- MnOF [Pm, No. 6]: r2SCAN+U theoretical band gap 0.00 eV
- Ta5Sb [P2/m, No. 10]: HSE06 theoretical band gap 0.00 eV
- Nb2Be3Si [Fmmm]: r2SCAN theoretical band gap 0.00 eV
- C7H9NO2S [P1]: PBEsol+D3(BJ) theoretical band gap 4.09 eV
- zincblende Si0.5Ge0.5: OFR2 theoretical band gap 0.67 eV; vs experiment: Si0.5Ge0.5 (alloy, amorphous): optical gap = 1.43 eV (film, hydrogenated a-Si,Ge:H, about 50 at.% Ge, magnetron sputtered, Tauc plot)
- K2FeRuO6 [R3m], -1.5% uniaxial strain along [0001], other dimensions held: PBEsol+DMFT theoretical band gap 0.00 eV
- Sr2ZnO2IBr [I4mm, No. 107]: HSE06 theoretical band gap 3.16 eV
- Rb3AuGe4 [Pmmn], on the lattice of Cs3AuGe4: HSE06 theoretical band gap 1.35 eV